{"formula": "Mo2 O7 Pr2", "sg": "I4₁/a", "xc": "r2SCAN+U", "remark": "4f moments left out", "maximum local magnetic moment [Bohr magnetons]": 1.18, "μ_0M [T]": 0.32, "magnetic energy difference ΔE = E_other − E_FM (lowest-energy other order) [meV per magnetic atom]": 23}
{"formula": "chalcopyrite CuGaSe₂", "xc": "a calculation of effective masses (r2SCAN on HSE06's structure, without spin-orbit coupling)", "splitting between the spin-up and spin-down valence band maxima [eV]": 0.00, "direction-averaged effective mass of electrons or holes, whichever is heavier (r2SCAN) [mₑ]": 0.66}